Q: What does r2SCAN give for NaZr2CO2 in P-3m1?
A: The lowest zone-center optical phonon frequency is 149 1/cm and the maximum zone-center phonon frequency without the nonanalytic correction is 643 1/cm.